compound, symmetry, theory, remark, result
Cu15Si4-type Li15Ge4, -, r²SCAN, -, elastic constant (C11) 46.2 GPa; elastic constant (C12) 20.8 GPa; elastic constant (C44) 27.9 GPa
hexagonal SmPO4, -, r²SCAN, -, elastic constant (C11) 185 GPa; elastic constant (C12) 65.4 GPa; elastic constant (C13) 62.9 GPa; elastic constant (C33) 260 GPa; elastic constant (C44) 47.2 GPa
Cs2Zn(SO4)2·6H2O, P21/c, r²SCAN, -, elastic constant (C46) -0.1 GPa
cubic PrCd, Pm-3m, r²SCAN, -, elastic constant (C11) 64.9 GPa; elastic constant (C12) 43.9 GPa; elastic constant (C44) 31.0 GPa
YRhZn3, P21/m, r²SCAN, -, elastic constant (C46) 16.6 GPa
orthorhombic Ta3Nb2W3, Immm, r²SCAN, -, elastic constant (C44) 40.6 GPa; elastic constant (C55) 66.2 GPa; elastic constant (C66) 82.2 GPa
monoclinic GdBiO3, Cm, r2SCAN and HSE06, -, elastic constant (C11) 90.8 GPa; elastic constant (C12) 29.6 GPa; elastic constant (C13) 42.4 GPa; elastic constant (C22) 112 GPa; elastic constant (C23) 49.2 GPa; elastic constant (C33) 123 GPa
monoclinic LaCuSnS3, P2_1/m, r²SCAN, -, elastic constant (C46) -4.5 GPa
triclinic SrCaV(PO4)2, P-1, r2SCAN+U, -, elastic constant (C45) 1.0 GPa; elastic constant (C46) -2.1 GPa; elastic constant (C56) 5.7 GPa
ilmenite-type NaMgCl3, -, r²SCAN, -, elastic constant (C15) 3.3 GPa
monoclinic NbP4O12, C2/c, r²SCAN, -, elastic constant (C46) 6.5 GPa
orthorhombic Sr2Ir5Si4, Fmmm, r²SCAN, -, elastic constant (C11) 322 GPa; elastic constant (C12) 62.2 GPa; elastic constant (C13) 130 GPa; elastic constant (C22) 207 GPa; elastic constant (C23) 108 GPa; elastic constant (C33) 218 GPa
monoclinic MnNi3Ga, C2/c, r²SCAN, -, elastic constant (C46) -27.0 GPa
monoclinic Ca2NiPtO6, P2_1/c, r2SCAN+U, -, elastic constant (C46) 3.1 GPa
orthorhombic Rb6Si10O23, Amm2, r²SCAN, -, elastic constant (C11) 99.5 GPa; elastic constant (C12) -0.7 GPa; elastic constant (C13) 5.4 GPa; elastic constant (C22) 95.3 GPa; elastic constant (C23) 34.8 GPa; elastic constant (C33) 87.9 GPa
Mg2Ir3Zn3, Amm2, r²SCAN, -, elastic constant (C44) 51.3 GPa; elastic constant (C55) 69.5 GPa; elastic constant (C66) 76.3 GPa
Ho-124 (Ba2HoCu4O8), -, r²SCAN, -, elastic constant (C44) 18.3 GPa; elastic constant (C55) 84.5 GPa; elastic constant (C66) 59.4 GPa
C15 EuRh2, -, r²SCAN, -, elastic constant (C11) 187 GPa; elastic constant (C12) 112 GPa; elastic constant (C44) 55.7 GPa
hexagonal SrGaGe, P6_3/mmc, r²SCAN, -, elastic constant (C11) 120 GPa; elastic constant (C12) 27.7 GPa; elastic constant (C13) 27.6 GPa; elastic constant (C33) 67.2 GPa; elastic constant (C44) 41.5 GPa
orthorhombic Sr4Mn3O10, Cmce, r2SCAN+U, -, elastic constant (C11) 221 GPa; elastic constant (C12) 74.1 GPa; elastic constant (C13) 63.7 GPa; elastic constant (C22) 235 GPa; elastic constant (C23) 81.3 GPa; elastic constant (C33) 167 GPa
LaRhIr2, R-3m, r²SCAN, -, elastic constant (C11) 286 GPa; elastic constant (C12) 166 GPa; elastic constant (C13) 125 GPa; elastic constant (C33) 298 GPa; elastic constant (C44) 53.3 GPa; elastic constant (C14) 16.1 GPa
monoclinic KAu(NO3)4, P2_1/c, r²SCAN, -, elastic constant (C44) 3.2 GPa; elastic constant (C55) 6.2 GPa; elastic constant (C66) 8.4 GPa; elastic constant (C15) -1.3 GPa; elastic constant (C25) -1.1 GPa; elastic constant (C35) 3.2 GPa
tetragonal Cu2FeInS4, I-42m, r²SCAN, -, elastic constant (C11) 103 GPa; elastic constant (C12) 70.7 GPa; elastic constant (C13) 67.4 GPa; elastic constant (C33) 99.6 GPa; elastic constant (C44) 35.7 GPa; elastic constant (C66) 39.5 GPa
triclinic Ba(PF6)2, P1, r2SCAN+rVV10, -, elastic constant (C44) 8.1 GPa; elastic constant (C55) 7.1 GPa; elastic constant (C66) 9.6 GPa; elastic constant (C14) 1.5 GPa; elastic constant (C15) 1.6 GPa; elastic constant (C16) 0.4 GPa
monoclinic FeCr2O8(NO2), C2/m, r2SCAN+U+rVV10, elastically unstable, elastic constant (C11) 60.7 GPa; elastic constant (C12) 26.2 GPa; elastic constant (C13) 9.0 GPa; elastic constant (C22) 157 GPa; elastic constant (C23) 28.4 GPa; elastic constant (C33) 41.6 GPa
rhombohedral ScTi2Cu6, R-3m, r²SCAN, -, elastic constant (C11) 235 GPa; elastic constant (C12) 121 GPa; elastic constant (C13) 75.9 GPa; elastic constant (C33) 162 GPa; elastic constant (C44) 35.3 GPa; elastic constant (C14) 1.4 GPa
monoclinic Ba3SrNi2, C2/m, r2SCAN+rVV10, -, elastic constant (C11) 21.2 GPa; elastic constant (C12) 5.7 GPa; elastic constant (C13) 8.7 GPa; elastic constant (C22) 40.2 GPa; elastic constant (C23) 4.3 GPa; elastic constant (C33) 21.0 GPa
monoclinic Al2TiCl8, C2/c, r2SCAN+U+rVV10, -, elastic constant (C46) -2.6 GPa
orthorhombic CaPtPb, Pnma, r²SCAN, -, elastic constant (C11) 76.2 GPa; elastic constant (C12) 53.8 GPa; elastic constant (C13) 60.1 GPa; elastic constant (C22) 123 GPa; elastic constant (C23) 78.5 GPa; elastic constant (C33) 117 GPa
monoclinic Sr2LaYS4, P2/m, r2SCAN+rVV10, -, elastic constant (C46) 23.5 GPa
tetragonal K2WBr2Cl4, I4/m, r2SCAN+U+rVV10, -, elastic constant (C11) 35.2 GPa; elastic constant (C12) 6.1 GPa; elastic constant (C13) 11.7 GPa; elastic constant (C33) 33.2 GPa; elastic constant (C44) 7.7 GPa; elastic constant (C66) 5.6 GPa
triclinic C7H11MnN5O7, P-1, r2SCAN+rVV10, -, elastic constant (C11) 30.3 GPa; elastic constant (C12) 19.5 GPa; elastic constant (C13) 18.5 GPa; elastic constant (C22) 57.4 GPa; elastic constant (C23) 19.5 GPa; elastic constant (C33) 34.7 GPa